Calculated properties

crystal & space group & method & result \\
\hline
cubic V3RuN & Pm-3m & GAM & unit-cell volume 60.04 Å³; number of formula units Z 1 \\
hexagonal V4ZnGeC2 & P-6m2 & rSCAN & unit-cell volume (Z = 1) 94.54 Å³ \\
tetragonal MgScS2I & I-4m2 & DFT-PBEsol & unit-cell volume 262.4 Å³; number of atoms in the cell 10 \\
tetragonal Ni4Si & P4/nmm & DFT-PBEsol & unit-cell volume (10 atoms) 113.6 Å³ \\
orthorhombic AuCuCd2Si2 & F222 & vdW-DF & unit-cell volume (24 atoms) 465.5 Å³; volume per atom 19.40 Å³ \\
Au2Pb & Fd-3m & SevenNet-0 (machine-learned potential) & unit-cell volume 534.6 Å³; number of formula units Z 8; volume per atom 22.28 Å³ \\
orthorhombic Zr4AgCu & Cmmm & r²SCAN+rVV10 & unit-cell volume (12 atoms) 241.9 Å³ \\
trigonal NbV2SiC4 & P3m1 & DFT (LDA) & unit-cell volume (8 atoms) 91.64 Å³; volume per atom 11.46 Å³ \\
rhombohedral Sn6SbAs3 & R-3m & DFT-PBEsol & unit-cell volume (hexagonal axes, 30 atoms) 934.5 Å³ \\
AlTaO4 & P-4m2 & DFT (LDA) & unit-cell volume 57.22 Å³; number of atoms in the cell 6 \\
tetragonal Mo2RhCo & P4/mmm & DFT-HSE06 & unit-cell volume (4 atoms) 53.45 Å³ \\
triclinic In2AlGaB2Sb6 & P1 & DFT-PBEsol & unit-cell volume 315.8 Å³; number of atoms in the cell 12 \\
rock-salt LaP & Fm-3m & DFT-HSE06 & unit-cell volume (Z = 4) 221.9 Å³ \\
rhombohedral YAg & R-3m & DFT (LDA) & unit-cell volume (hexagonal axes) 132.0 Å³; number of formula units Z 3 \\
orthorhombic Y5ScPt3Pd3 & Imm2 & r²SCAN+SOC & unit-cell volume (Z = 2) 494.9 Å³; volume per atom 20.62 Å³ \\
monoclinic As3PSe6 & Cm & HSE06+D3 & unit-cell volume (Z = 2) 480.2 Å³ \\
rock-salt cesium chloride & Fm-3m & DFT-PBE & unit-cell volume (8 atoms) 352.8 Å³ \\
trigonal Ni3In2 & P-3m1 & DFT-r2SCAN & unit-cell volume (5 atoms) 77.43 Å³; volume per atom 15.49 Å³ \\
AuAgCu2In2 & P3m1 & PET-OMat-S (machine-learned potential) & unit-cell volume (Z = 1) 104.2 Å³ \\
monoclinic AgAl5 & C2/m & MACE-MPA-0 (machine-learned potential) & unit-cell volume 200.4 Å³; number of atoms in the cell 12 \\
monoclinic InGa3O6 & Cm & DFT-PBEsol & unit-cell volume 228.6 Å³; number of formula units Z 2; volume per atom 11.43 Å³ \\
orthorhombic TiGeSi & Cmcm & DFT-r2SCAN & unit-cell volume 182.0 Å³; number of formula units Z 4; volume per atom 15.17 Å³ \\
monoclinic Co2ZnB & C2/m & DFT-r2SCAN & unit-cell volume 158.2 Å³; number of formula units Z 4 \\
rhombohedral CrCoF6 & R-3 & r²SCAN+rVV10 & unit-cell volume (hexagonal axes) 268.4 Å³; number of formula units Z 3; volume per atom 11.18 Å³ \\